bixbyite In2O3 (Ia-3), interstitial O by DFT-HSE06 => metastable trap level Et − Ev (-1/-2) 2.03 eV, metastable trap depth Ec − Et (-1/-2) 0.57 eV
sinoite (Si₂N₂O), (V(Si) + Hᵢ) complex by PBE0 (remark: the host may rearrange around v_Si–H_i(+1); the host may rearrange around v_Si–H_i(0); v_Si–H_i(0) may not be converged) => metastable trap level Et − Ev (+1/0) 2.36 eV
monoclinic HfO₂ (P2₁/c), (Sn(Hf) + Y(Hf)) complex by DFT-HSE06 => metastable trap level Et − Ev (-1/-2) 5.03 eV, metastable trap depth Ec − Et (-1/-2) 0.66 eV, metastable trap level Et − Ev (-2/-3) 4.50 eV, metastable trap depth Ec − Et (-2/-3) 1.19 eV
sapphire (Al₂O₃), (La(Al) + Cuᵢ) complex by DFT-HSE06 => metastable trap level Et − Ev (+1/0) 7.31 eV, metastable trap depth Ec − Et (+1/0) 0.79 eV
anatase (TiO₂), (F(O) + V(Ti)) complex by DFT-HSE06 => metastable trap level Et − Ev (-1/-2) 2.10 eV, metastable trap depth Ec − Et (-1/-2) 1.55 eV, metastable trap level Et − Ev (-2/-3) 1.10 eV, metastable trap depth Ec − Et (-2/-3) 2.55 eV
monoclinic ZrO2 (P21/c), Hf on Zr's site next to Sc on Zr's site by DFT-HSE06 => metastable trap level Et − Ev (+2/+1) 0.23 eV, metastable trap depth Ec − Et (+2/+1) 4.97 eV, metastable trap level Et − Ev (+1/0) 0.24 eV, metastable trap depth Ec − Et (+1/0) 4.97 eV
CdTe, (Ga(Cd) + V(Cd)) complex by DFT-HSE06 => metastable trap level Et − Ev (+1/0) 0.44 eV, metastable trap depth Ec − Et (+1/0) 1.07 eV, metastable trap level Et − Ev (0/-1) 0.22 eV, metastable trap depth Ec − Et (0/-1) 1.30 eV
beta-Ga2O3 (C2/m), S on O's site next to interstitial Ga by DFT-HSE06 (remark: S_O–Ga_i(+3) may not be converged) => metastable trap level Et − Ev (+4/+3) 0.25 eV, metastable trap depth Ec − Et (+4/+3) 3.93 eV, metastable trap level Et − Ev (+3/+2) 3.89 eV, metastable trap depth Ec − Et (+3/+2) 0.29 eV